Task: estimate the PET-OMat-S+D3(BJ) (machine-learned potential) result for Al2In2P3Sb [Pmm2].
Answer: bulk elastic modulus 66 GPa

Q: What does r2SCAN meta-GGA give for B3CsO7Si [Pna21] (remark: signs depend on the cell's orientation)?
A: The linear electrooptic coefficient r33 (ionic term) is -0.51 pm/V, the linear electrooptic coefficient r23 (ionic term) is 0.47 pm/V, the linear electrooptic coefficient r42 (ionic term) is 0.27 pm/V, the linear electrooptic coefficient r51 (ionic term) is 0.36 pm/V and the linear electrooptic coefficient r13 (ionic term) is 0.34 pm/V.

Task: estimate the r2SCAN meta-GGA result for Ru5TiV4 [P4/mmm].
Answer: imaginary dielectric function ε2 (interband only) at 3 eV 34 and imaginary dielectric function ε2 (interband only) at 5 eV 13

Task: estimate the HSE06 hybrid DFT result for MgPb2SSe2 [Imm2].
Answer: calculated lowest direct bandgap 1.683 eV

Task: estimate the r2SCAN with spin–orbit coupling result for conduction electrons in o-N4Zr3.
Answer: 300 K Seebeck coefficient when doped to 1e+18 carriers per cubic centimeter -651 μV K⁻¹, 300 K Seebeck coefficient when doped to 1e+19 carriers per cubic centimeter -453 μV K⁻¹, 300 K Seebeck coefficient when doped to 1e+20 carriers per cubic centimeter -256 μV K⁻¹ and 300 K Seebeck coefficient when doped to 1e+21 carriers per cubic centimeter -66 μV K⁻¹

Task: estimate the r2SCAN with HSE06 band edges result for a missing lanthanum atom in KLaNaNbO5 [P4/nmm].
Answer: (2+/+) double donor level above the valence band 0.85 eV, (2+/+) double donor level below the conduction band 4.22 eV, (+/0) donor level above the valence band 0.96 eV, (+/0) donor level below the conduction band 4.11 eV, (2-/3-) triple acceptor level above the valence band 2.03 eV and (2-/3-) triple acceptor level below the conduction band 3.04 eV

Task: estimate the r2SCAN meta-GGA result for RbCaScF6 [Imma].
Answer: electron effective mass 0.66 m_0

Task: estimate the DFT (PBEsol) result for GaAl2N2P [P21].
Answer: static εr 12.2